Simulation summary

We ran r²SCAN shifted to the HSE06 gap on Gd2O15W4 (#14) and found that its static index of refraction (electronic only) is 1.90, its ε∞ is 3.61, its refractive index n (λ = 589 nm) is 1.94, its Δn (long-wavelength limit) is 0.061, its refractive-index anisotropy at 589 nm is 0.065 and its Abbe number Vd is 34. When AuCl2IRb4 (#10) is calculated with r²SCAN+rVV10 shifted to the HSE06 gap, the static index of refraction (electronic only) is 1.75, the ε∞ is 3.08, the refractive index n (λ = 589 nm) is 1.82, the Δn (long-wavelength limit) is 0.008, the refractive-index anisotropy at 589 nm is 0.018 and the Abbe number Vd is 16. When S19Tm10 (#86) is calculated with r²SCAN shifted to the HSE06 gap, the static index of refraction (electronic only) is 2.89, the ε∞ is 8.35, the refractive index n (λ = 589 nm) is 3.28, the Δn (long-wavelength limit) is 0.357, the refractive-index anisotropy at 589 nm is 0.659 and the direct absorption edge (α = 1 μm⁻¹) is 2.33 eV. We ran r²SCAN shifted to the HSE06 gap on FeNa2S2 (#72) and found that its static index of refraction (electronic only) is 2.19, its ε∞ is 4.78, its refractive index n (λ = 589 nm) is 2.45, its Δn (long-wavelength limit) is 0.406, its refractive-index anisotropy at 589 nm is 0.817 and its direct absorption edge (α = 1 μm⁻¹) is 2.54 eV. When CrVO2Cl2 (Pmm2) is calculated with r²SCAN+U+rVV10 shifted to the HSE06 gap, the static index of refraction (electronic only) is 2.01, the ε∞ is 4.04, the refractive index n (λ = 589 nm) is 2.07, the Δn (long-wavelength limit) is 0.088, the refractive-index anisotropy at 589 nm is 0.099 and the Abbe number Vd is 22. When LiO5PbPu (#15) is calculated with r²SCAN shifted to the HSE06 gap, the static index of refraction (electronic only) is 2.23, the ε∞ is 4.98, the refractive index n (λ = 589 nm) is 2.37, the Δn (long-wavelength limit) is 0.171, the refractive-index anisotropy at 589 nm is 0.159 and the Abbe number Vd is 10. When NpO4Rb (#14) is calculated with r²SCAN shifted to the HSE06 gap+SOC, the static index of refraction (electronic only) is 1.98, the ε∞ is 3.90, the refractive index n (λ = 589 nm) is 2.05, the Δn (long-wavelength limit) is 0.074, the refractive-index anisotropy at 589 nm is 0.107 and the Abbe number Vd is 14. When Bi2Te6Tl3Tm (#12) is calculated with r²SCAN+rVV10 shifted to the HSE06 gap, the static index of refraction (electronic only) is 3.99, the ε∞ is 16.0, the refractive index n (λ = 589 nm) is 6.38, the Δn (long-wavelength limit) is 0.043, the refractive-index anisotropy at 589 nm is 0.678 and the direct absorption edge (α = 1 μm⁻¹) is 1.43 eV. We ran r²SCAN shifted to the HSE06 gap on BiF6InZn (#149) and found that its static index of refraction (electronic only) is 1.71, its ε∞ is 2.94, its refractive index n (λ = 589 nm) is 1.76, its Δn (long-wavelength limit) is 0.026, its refractive-index anisotropy at 589 nm is 0.024 and its Abbe number Vd is 21. When SrCaNF (R3m) is calculated with r²SCAN shifted to the HSE06 gap, the static index of refraction (electronic only) is 2.07, the ε∞ is 4.28, the refractive index n (λ = 589 nm) is 2.19, the Δn (long-wavelength limit) is 0.058, the refractive-index anisotropy at 589 nm is 0.093 and the Abbe number Vd is 9.5. We ran r²SCAN shifted to the HSE06 gap on Li2InNpO6 (R3) and found that its static index of refraction (electronic only) is 2.16, its ε∞ is 4.68, its refractive index n (λ = 589 nm) is 2.26, its Δn (long-wavelength limit) is 0.001, its refractive-index anisotropy at 589 nm is 0.006 and its Abbe number Vd is 15. When AlLa3MgTe7 (#173) is calculated with r²SCAN+rVV10 shifted to the HSE06 gap, the static index of refraction (electronic only) is 2.97, the ε∞ is 8.84, the refractive index n (λ = 589 nm) is 3.44, the Δn (long-wavelength limit) is 0.008, the refractive-index anisotropy at 589 nm is 0.011 and the direct absorption edge (α = 1 μm⁻¹) is 2.39 eV. We ran r²SCAN+rVV10 shifted to the HSE06 gap on C9H13ClN2O6 (#4) and found that its static index of refraction (electronic only) is 1.71, its ε∞ is 2.93, its refractive index n (λ = 589 nm) is 1.76, its Δn (long-wavelength limit) is 0.211, its refractive-index anisotropy at 589 nm is 0.266 and its Abbe number Vd is 18. When Rb2Cu3F8 (C2/m) is calculated with r²SCAN shifted to the HSE06 gap, the static index of refraction (electronic only) is 1.44, the ε∞ is 2.08, the refractive index n (λ = 589 nm) is 1.45, the Δn (long-wavelength limit) is 0.059, the refractive-index anisotropy at 589 nm is 0.063 and the Abbe number Vd is 70. When Bi3I2O4Rb (#38) is calculated with r²SCAN shifted to the HSE06 gap, the static index of refraction (electronic only) is 2.31, the ε∞ is 5.33, the refractive index n (λ = 589 nm) is 2.45, the Δn (long-wavelength limit) is 0.165, the refractive-index anisotropy at 589 nm is 0.213 and the Abbe number Vd is 11. We ran r²SCAN shifted to the HSE06 gap on CsCuF6Sn (#149) and found that its static index of refraction (electronic only) is 1.44, its ε∞ is 2.08, its refractive index n (λ = 589 nm) is 1.47, its Δn (long-wavelength limit) is 0.026, its refractive-index anisotropy at 589 nm is 0.043 and its direct absorption edge (α = 1 μm⁻¹) is 2.79 eV. When Na3NpO4(OH)2·6H2O (#15) is calculated with r²SCAN shifted to the HSE06 gap+SOC, the static index of refraction (electronic only) is 1.63, the ε∞ is 2.65, the refractive index n (λ = 589 nm) is 1.66, the Δn (long-wavelength limit) is 0.129, the refractive-index anisotropy at 589 nm is 0.143 and the Abbe number Vd is 31. When BiGaHf2Pt2 (#122) is calculated with r²SCAN shifted to the HSE06 gap, the static index of refraction (electronic only) is 4.12, the ε∞ is 17.0, the refractive index n (λ = 589 nm) is 5.26, the Δn (long-wavelength limit) is 0.008, the refractive-index anisotropy at 589 nm is 0.063 and the direct absorption edge (α = 1 μm⁻¹) is 1.51 eV. When Ca(OH)I·4H2O (#2) is calculated with r²SCAN+rVV10 shifted to the HSE06 gap, the static index of refraction (electronic only) is 1.70, the ε∞ is 2.87, the refractive index n (λ = 589 nm) is 1.72, the Δn (long-wavelength limit) is 0.023, the refractive-index anisotropy at 589 nm is 0.023 and the Abbe number Vd is 34. When Br8KNpPb2 (#10) is calculated with r²SCAN+rVV10 shifted to the HSE06 gap, the static index of refraction (electronic only) is 1.93, the ε∞ is 3.73, the refractive index n (λ = 589 nm) is 2.00, the Δn (long-wavelength limit) is 0.049, the refractive-index anisotropy at 589 nm is 0.062 and the Abbe number Vd is 19. We ran r²SCAN shifted to the HSE06 gap on Li2Mg3F8 (Cmce) and found that its static index of refraction (electronic only) is 1.35, its ε∞ is 1.83, its refractive index n (λ = 589 nm) is 1.36, its Δn (long-wavelength limit) is 0.007, its refractive-index anisotropy at 589 nm is 0.007 and its Abbe number Vd is 120. When Br2Cl4K2Pa (#139) is calculated with r²SCAN+rVV10 shifted to the HSE06 gap, the static index of refraction (electronic only) is 1.69, the ε∞ is 2.85, the refractive index n (λ = 589 nm) is 1.71, the Δn (long-wavelength limit) is 0.018, the refractive-index anisotropy at 589 nm is 0.020 and the Abbe number Vd is 43. We ran r²SCAN+rVV10 shifted to the HSE06 gap on CsNa2As (Pmmn) and found that its static index of refraction (electronic only) is 2.60, its ε∞ is 6.74, its refractive index n (λ = 589 nm) is 3.03, its Δn (long-wavelength limit) is 0.187, its refractive-index anisotropy at 589 nm is 0.466 and its direct absorption edge (α = 1 μm⁻¹) is 1.03 eV. When In2UMoO8 (Cmmm) is calculated with r²SCAN+U shifted to the HSE06 gap, the static index of refraction (electronic only) is 2.25, the ε∞ is 5.05, the refractive index n (λ = 589 nm) is 2.33, the Δn (long-wavelength limit) is 0.291, the refractive-index anisotropy at 589 nm is 0.390 and the direct absorption edge (α = 1 μm⁻¹) is 1.43 eV.